{"formula": "Pt2Mn", "sg": "Immm, no. 71", "xc": "HSE12s", "remark": "not the ground state", "unit cell volume (Z = 2) [Å³]": 93.00}
{"formula": "Nb2O5", "sg": "I4/mmm", "xc": "SevenNet-0 (machine-learned potential)", "unit cell volume [Å³]": 275.6, "number of atoms in the cell": 14}